First-principles data

r2SCAN+rVV10 run on Fr4As2S5 [Cm] finished: unit-cell volume = 858.2 Å³, number of atoms in the cell = 22, volume per atom = 39.01 Å³
GGA-PBE run on Dy3 Li2 Ni2 [Pbcm] finished: unit cell volume = 568.7 Å³, number of atoms in the cell = 28
HSE run on SrAl2O4 [P21] finished: cell volume = 385.3 Å³, number of formula units Z = 4
r²SCAN run on Cr1 Ir1 V4 [Cmmm] finished: unit cell volume = 156.4 Å³, number of atoms in the cell = 12
r²SCAN run on Mg3 N3 Sc1 [P6_3/mmc] finished: cell volume (Z = 2) = 169.3 Å³
GGA-PBEsol run on Ba1 O6 Pb1 Ti2 [I4mm] finished: conventional cell volume (Z = 2) = 253.8 Å³
GGA-PBEsol run on Ba2 Co1 O2 Se2 Zn1 [P3m1] (remark: not the ground state) finished: cell volume (8 atoms) = 173.9 Å³
rev-vdW-DF2 run on Nb2 Te9 [C2/c] finished: volume of the unit cell (44 atoms) = 1405 Å³, volume per atom = 31.92 Å³